Within SevenNet-0 (machine-learned potential), Y2Hf2O7 [C2/m, monoclinic] is found to have a cell volume (22 atoms) of 363.8 Å³.
Within r2SCAN meta-GGA, SrMn2BiO6 [I4mm] is found to have a unit-cell volume (20 atoms) of 232.0 Å³.